Simulation summary

Q: What does r²SCAN+D3(BJ) give for HfSeH2 (R-3m) (-3% biaxial strain in the (0001) plane)?
A: The lowest optical phonon at the zone centre (negative if imaginary) is 49.71 cm⁻¹.

Task: estimate the DFT-r2SCAN result for SnGe2N4 (Imma).
Answer: lowest optical phonon at the zone centre (negative if imaginary) 110.0 cm⁻¹, mean lattice thermal conductivity at 300 K 26.73 W/(m K) and mean lattice thermal conductivity at 300 K with a single isotope of each element 27.87 W/(m K)

Q: What does CHGNet 0.3.0 (machine-learned potential) give for PtNi (R-3m) (+2.25% biaxial strain in the (10-10) plane)?
A: The lowest optical phonon at the zone centre (negative if imaginary) is 52.19 cm⁻¹.

Q: What does DFT-r2SCAN give for NiCo3Mn4 (P4/mmm)?
A: The lowest optical phonon at the zone centre (negative if imaginary) is 114.4 cm⁻¹.